Simulation summary

Compound	Symmetry	Method	Calculated band gap [eV]
trigonal KNaCrO$_4$	P3m1, trigonal	DFT-HSE06	4.45